First-principles data

[PET-OMat-S (machine-learned potential)] In3GaN2Sb2 (space group C2/m): lowest optical phonon at the zone centre (negative if imaginary) = -103.7 cm⁻¹
[PBEsol] rhombohedral In4N3Sb (space group R3m, #160): lowest optical phonon at the zone centre (negative if imaginary) = 22.92 cm⁻¹
[rVV10] trigonal LaH2I (space group P-3m1, #164), strained +3.6% in shear between [11-20] and [0001]: lowest optical phonon at the zone centre (negative if imaginary) = 31.89 cm⁻¹
[HSE06] tetragonal VIr2Zn (space group P4/mmm, #123), -1% equibiaxial strain in (001): lowest optical phonon at the zone centre (negative if imaginary) = 76.48 cm⁻¹
[HSE06] VRh (space group Cmmm), +1.6% uniaxial strain along [001], other dimensions held: lowest optical phonon at the zone centre (negative if imaginary) = 151.5 cm⁻¹
[SevenNet-0 (machine-learned potential)] Bi3O4I (space group P4/mmm): lowest optical phonon at the zone centre (negative if imaginary) = 38.20 cm⁻¹
[PET-OMAD-S (machine-learned potential)] cubic In3Ga (space group Pm-3m, #221): lowest optical phonon at the zone centre (negative if imaginary) = 49.65 cm⁻¹
[PET-MAD-S 1.6 (machine-learned potential)] monoclinic Ta3Nb3As3Sb2P (space group C2, #5), external pressure of 6 GPa: lowest optical phonon at the zone centre (negative if imaginary) = 85.47 cm⁻¹
[HSE06] tetragonal HfAg5 (space group P4/mmm, #123): lowest optical phonon at the zone centre (negative if imaginary) = 50.20 cm⁻¹
[LDA] orthorhombic K2Ag2TiS4 (space group C222, #21): lowest optical phonon at the zone centre (negative if imaginary) = 37.51 cm⁻¹
[PET-OMat-S (machine-learned potential)] monoclinic PbCdSn2Se4 (space group C2/m, #12), +3% equibiaxial strain in (010): lowest optical phonon at the zone centre (negative if imaginary) = -57.89 cm⁻¹
[r2SCAN] orthorhombic SrMgZn2F8 (space group Cmmm, #65), +0.8% equibiaxial strain in (001): lowest optical phonon at the zone centre (negative if imaginary) = 14.48 cm⁻¹, mean electronic relative permittivity = 2.188, long-wavelength refractive index (mean over directions) = 1.479